Calculated properties

Within r2SCAN+U, La3VO6 in Cmc21 (at 600 K) is found to have a median free path (heat carriers) of 16 nm, a median speed (heat carriers) of 2.6 km/s and a median lifetime (heat carriers) of 4.7 ps. Ca2TaMoO6 in P21/c (at 300 K) was studied in r2SCAN+U, where its median free path (heat carriers) equals 43 nm, its median speed (heat carriers) equals 3.3 km/s and its median lifetime (heat carriers) equals 11 ps. Within r²SCAN, BiMg2O2(PO4) in Pnma (at 600 K) is found to have a median free path (heat carriers) of 8.4 nm, a median speed (heat carriers) of 2.5 km/s and a median lifetime (heat carriers) of 4.1 ps. Within r²SCAN, marcasite-type OsAs2 (at 600 K) is found to have a median free path (heat carriers) of 29 nm, a median speed (heat carriers) of 2.8 km/s and a median lifetime (heat carriers) of 10 ps. Within r²SCAN, Y3AuS6 in P-1 (at 300 K) is found to have a median free path (heat carriers) of 52 nm, a median speed (heat carriers) of 2.3 km/s and a median lifetime (heat carriers) of 19 ps. PbZr3O4F6 in Fm-3m (at 300 K) was studied in r²SCAN, where its median free path (heat carriers) equals 6.5 nm, its median speed (heat carriers) equals 2.3 km/s and its median lifetime (heat carriers) equals 2.5 ps. K2NiF4-type SrLaCoO4 in I4mm (at 600 K) was studied in r2SCAN+U, where its median free path (heat carriers) equals 18 nm, its median speed (heat carriers) equals 3.4 km/s and its median lifetime (heat carriers) equals 4.0 ps. BiAlSe in P21/m (at 600 K) was studied in r2SCAN+rVV10, where its median free path (heat carriers) equals 11 nm, its median speed (heat carriers) equals 1.5 km/s and its median lifetime (heat carriers) equals 9.6 ps. ordered AgGaSe1.5S0.5 in C2 (at 300 K) was studied in r²SCAN, where its median free path (heat carriers) equals 4.7 nm, its median speed (heat carriers) equals 1.4 km/s and its median lifetime (heat carriers) equals 3.7 ps. Within r2SCAN+U, Zn3Mn9O16 in P-4m2 (at 600 K) is found to have a median free path (heat carriers) of 42 nm, a median speed (heat carriers) of 3.3 km/s and a median lifetime (heat carriers) of 9.4 ps. Within r²SCAN, MnSiN2 (manganese silicon nitride) in Pna21 (at 300 K) is found to have a median free path (heat carriers) of 500 nm, a median speed (heat carriers) of 4.3 km/s and a median lifetime (heat carriers) of 92 ps. Within r2SCAN+rVV10, Ba3As2O in Pbam (at 300 K) is found to have a median free path (heat carriers) of 5.5 nm, a median speed (heat carriers) of 1.9 km/s and a median lifetime (heat carriers) of 3.7 ps. Within r2SCAN+rVV10, AgAuAl2Te4 in I-4 (at 300 K) is found to have a median free path (heat carriers) of 5.9 nm, a median speed (heat carriers) of 1.3 km/s and a median lifetime (heat carriers) of 5.4 ps. La3Gd5O12 in I212121 (at 600 K) was studied in r²SCAN, where its median free path (heat carriers) equals 47 nm, its median speed (heat carriers) equals 2.7 km/s and its median lifetime (heat carriers) equals 15 ps. ZnGaON in Pmc21 (at 300 K) was studied in r²SCAN, where its median free path (heat carriers) equals 270 nm, its median speed (heat carriers) equals 3.3 km/s and its median lifetime (heat carriers) equals 67 ps. Within r²SCAN, LiCaGaN2 in P21/c (at 600 K) is found to have a median free path (heat carriers) of 24 nm, a median speed (heat carriers) of 4.3 km/s and a median lifetime (heat carriers) of 5.0 ps. MnPt3O6 in Cmmm (at 300 K) was studied in r2SCAN+U, where its median free path (heat carriers) equals 140 nm, its median speed (heat carriers) equals 2.9 km/s and its median lifetime (heat carriers) equals 38 ps. Within r²SCAN, Ba2PtHfO6 in Fm-3m (at 600 K) is found to have a median free path (heat carriers) of 11 nm, a median speed (heat carriers) of 2.8 km/s and a median lifetime (heat carriers) of 5.1 ps. Within r²SCAN, ZnSnTeO6 in P321 (at 300 K) is found to have a median free path (heat carriers) of 53 nm, a median speed (heat carriers) of 3.1 km/s and a median lifetime (heat carriers) of 16 ps. Within r2SCAN+rVV10, BiAuO3 in Pnma (at 600 K) is found to have a median free path (heat carriers) of 15 nm, a median speed (heat carriers) of 1.9 km/s and a median lifetime (heat carriers) of 7.2 ps. Ca3As2P in P-62m (at 300 K) was studied in r2SCAN+rVV10, where its median free path (heat carriers) equals 43 nm, its median speed (heat carriers) equals 3.0 km/s and its median lifetime (heat carriers) equals 14 ps. Within r2SCAN+U, NiFeO3 in R3 (at 600 K) is found to have a median free path (heat carriers) of 19 nm, a median speed (heat carriers) of 3.8 km/s and a median lifetime (heat carriers) of 4.5 ps. Within r²SCAN, C14 Laves phase TaCo2 (at 600 K) is found to have a median free path (heat carriers) of 8.4 nm, a median speed (heat carriers) of 2.0 km/s and a median lifetime (heat carriers) of 5.0 ps. KNaMg2Si4O10F2 in C2/m (at 300 K) was studied in r²SCAN, where its median free path (heat carriers) equals 9.4 nm, its median speed (heat carriers) equals 4.0 km/s and its median lifetime (heat carriers) equals 2.2 ps. Mg2(BO3)F in Pnma (at 600 K) was studied in r²SCAN, where its median free path (heat carriers) equals 7.2 nm, its median speed (heat carriers) equals 3.9 km/s and its median lifetime (heat carriers) equals 1.7 ps. Within r²SCAN, GaAlO3 in Pna21 (at 300 K) is found to have a median free path (heat carriers) of 18 nm, a median speed (heat carriers) of 3.9 km/s and a median lifetime (heat carriers) of 4.6 ps. Al4B6O15 in R3 (at 600 K) was studied in r²SCAN, where its median free path (heat carriers) equals 30 nm, its median speed (heat carriers) equals 4.7 km/s and its median lifetime (heat carriers) equals 5.8 ps. Within r2SCAN+U, NaMnO2 in Pmmn (at 300 K) is found to have a median free path (heat carriers) of 15 nm, a median speed (heat carriers) of 3.7 km/s and a median lifetime (heat carriers) of 3.7 ps. ZnTiTeO6 in P-31c (at 300 K) was studied in r²SCAN, where its median free path (heat carriers) equals 9.7 nm, its median speed (heat carriers) equals 3.1 km/s and its median lifetime (heat carriers) equals 3.8 ps. PtSnSe4 in C2/m (at 600 K) was studied in r2SCAN+rVV10, where its median free path (heat carriers) equals 41 nm, its median speed (heat carriers) equals 2.4 km/s and its median lifetime (heat carriers) equals 15 ps. BiScO3 (bismuth scandium oxide) in R3c (at 300 K) was studied in r²SCAN, where its median free path (heat carriers) equals 33 nm, its median speed (heat carriers) equals 2.3 km/s and its median lifetime (heat carriers) equals 13 ps. o-erbium manganite (at 300 K) was studied in r2SCAN+U, where its median free path (heat carriers) equals 28 nm, its median speed (heat carriers) equals 2.7 km/s and its median lifetime (heat carriers) equals 9.9 ps.